PBEsol run on monoclinic Mo2 V7 in C2/m, monoclinic, at 2 GPa finished: density of states within about 0.2 eV of the Fermi level = 1.317 states/eV per atom
vdW-DF-cx run on tetragonal Cr3 Re4 in I4/mmm, tetragonal finished: density of states within about 0.2 eV of the Fermi level = 1.074 states/eV per atom
MS-PBEl run on rhombohedral Fe3 V1 Zr2 in R3̄m, rhombohedral, at 16 GPa (remark: doubtful) finished: density of states within about 0.2 eV of the Fermi level = 0.692 states/eV per atom, spin polarisation near the Fermi level = -10.20 %, largest spin moment on one atom = 0.875 μB
HSE06 run on cubic Hf1 Pt1 Ru4 in F4̄3m, cubic, on the lattice of HfCo4Pt finished: density of states within about 0.2 eV of the Fermi level = 0.785 states/eV per atom
r2SCAN run on hexagonal Ge1 Ni3 Si2 Ti3 in P6̄, hexagonal, on the lattice of Ti3Pd3Si2Ge finished: density of states within about 0.2 eV of the Fermi level = 0.649 states/eV per atom
rSCAN run on Sc7In in Fm-3m finished: density of states within about 0.2 eV of the Fermi level = 1.121 states/eV per atom
optB86b-vdW run on orthorhombic Ba1 Ge6 Pt2 Sr1 in Amm2, orthorhombic, -0.5% uniaxial strain along [001] finished: density of states within about 0.2 eV of the Fermi level = 0.327 states/eV per atom
r2SCAN run on tetragonal Al1 Ni7 in I4/mmm, tetragonal, -1.5% biaxial strain in the (100) plane finished: density of states within about 0.2 eV of the Fermi level = 0.974 states/eV per atom, spin polarisation near the Fermi level = -60.09 %, largest spin moment on one atom = 0.733 μB, energy relative to the unstrained cell = 4.168 meV/atom, mean in-plane stress, positive in tension = -4.194 GPa